PET-OMat-S (machine-learned potential) gives MnAu2Al in Fm-3m, no. 225 a volume of the conventional unit cell of 259.9 Å³ and a number of atoms in the cell of 16.
BEEF-vdW predicts that tellurobismuthite (Bi2Te3) has a volume of the conventional unit cell (hexagonal axes) of 574.8 Å³ and a number of formula units Z of 3.
MACE-MPA-0 (machine-learned potential) predicts that Zn3CdSSeTe2 in Pmm2, no. 25 has a volume of the conventional unit cell of 218.7 Å³ and a number of formula units Z of 1.
SevenNet-l3i5+D3(BJ) (machine-learned potential) predicts that Sc8AlGaN10 in R-3m, no. 166 has a volume of the conventional unit cell (hexagonal axes) of 644.9 Å³ and a number of formula units Z of 3.
DFT (LDA) gives GeSb2Te4 in R3m, no. 160 a volume of the conventional unit cell (hexagonal axes, Z = 3) of 628.0 Å³.
DFT-r2SCAN predicts that SrEuAu2Zn4Ge2 in Amm2 has a volume of the conventional unit cell (Z = 2) of 403.0 Å³ and a volume per atom of 20.15 Å³.
DFT-r2SCAN gives Zr7N8 in P-1, no. 2 a volume of the conventional unit cell of 189.8 Å³ and a number of formula units Z of 1.
DFT-r2SCAN gives MgSiO3 in Cc a volume of the conventional unit cell of 271.0 Å³ and a number of atoms in the cell of 20.
DFT-r2SCAN predicts that Ti4In3B2 in C2/m, no. 12 has a volume of the conventional unit cell of 1150 Å³, a number of formula units Z of 8 and a volume per atom of 15.97 Å³.
SevenNet-0 (machine-learned potential) gives La5As3 in P63/mcm, no. 193 (remark: doubtful: it relaxed to a cell whose proportions differ from the given one's by over 8%) a volume of the conventional unit cell (16 atoms) of 466.4 Å³.
HSEsol gives Sn5Ge4Pb3 in Cm, no. 8 a volume of the conventional unit cell (Z = 2) of 748.4 Å³.
DFT-PBEsol gives Ca2MgCdO4 in Cmmm, no. 65 a volume of the conventional unit cell (16 atoms) of 197.6 Å³.
DFT-r2SCAN predicts that Rh5Sn7 in I4mm has a volume of the conventional unit cell (24 atoms) of 472.6 Å³ and a volume per atom of 19.69 Å³.
DFT-r2SCAN predicts that Ti2Co in I4/mcm, no. 140 has a volume of the conventional unit cell of 176.6 Å³ and a number of formula units Z of 4.
DFT-PBEsol predicts that Fe5Mn3 in I4/mmm, no. 139 has a volume of the conventional unit cell (16 atoms) of 170.9 Å³.
DFT-HSE06 gives CsRb2CdF5 in Immm a volume of the conventional unit cell (18 atoms) of 387.4 Å³.
DFT (LDA) gives NaOH in P21/m, no. 11 a volume of the conventional unit cell of 55.85 Å³, a number of formula units Z of 2 and a volume per atom of 9.309 Å³.
DFT-PBEsol gives TiMo4In in F-43m, no. 216 a volume of the conventional unit cell of 403.4 Å³, a number of atoms in the cell of 24 and a volume per atom of 16.81 Å³.
DFT-PBEsol predicts that HfPdNi2Si4 in Pm, no. 6 has a volume of the conventional unit cell (8 atoms) of 108.4 Å³.
DFT-r2SCAN predicts that NaPtNpO6 in P-31c, no. 163 has a volume of the conventional unit cell of 246.2 Å³, a number of formula units Z of 2 and a volume per atom of 13.68 Å³.
DFT-r2SCAN predicts that Ag4AuSn in C2, no. 5 has a volume of the conventional unit cell of 219.1 Å³, a number of atoms in the cell of 12 and a volume per atom of 18.25 Å³.
DFT-r2SCAN gives CoAlSi in P4/nmm, no. 129 a volume of the conventional unit cell (Z = 2) of 79.32 Å³ and a volume per atom of 13.22 Å³.
r2SCAN+U predicts that Li2Mn2O5 in C2, no. 5 has a volume of the conventional unit cell (Z = 4) of 330.5 Å³.
PET-MAD-S 1.6 (machine-learned potential) predicts that NbMo2 in P-3m1, no. 164 has a volume of the conventional unit cell (Z = 2) of 98.55 Å³.
r2SCAN+D3(BJ) predicts that Sn3Se3S2Te in Cm has a volume of the conventional unit cell of 473.7 Å³ and a number of atoms in the cell of 18.
r2SCAN0 gives BaMn2As2 in I4/mmm, no. 139 a volume of the conventional unit cell of 244.7 Å³ and a number of formula units Z of 2.
r2SCAN+rVV10 gives KSbO2 in C2/c, no. 15 a volume of the conventional unit cell of 289.6 Å³ and a number of formula units Z of 4.
rSCAN predicts that TaMoGa in I4mm, no. 107 has a volume of the conventional unit cell of 96.87 Å³ and a number of atoms in the cell of 6.
r2SCAN+rVV10 gives K2TlAuCl6 in P-1 a volume of the conventional unit cell of 280.3 Å³ and a number of atoms in the cell of 10.
DFT-PBEsol predicts that NiPbBi2 in Pnma has a volume of the conventional unit cell of 407.2 Å³ and a number of atoms in the cell of 16.
r2SCAN+rVV10 gives Rb3Tl3As2 in Cmcm, no. 63 a volume of the conventional unit cell of 1090 Å³ and a number of atoms in the cell of 32.
SevenNet-0 (machine-learned potential) gives TiTaC2 in R-3m, no. 166 a volume of the conventional unit cell (hexagonal axes, 12 atoms) of 128.6 Å³.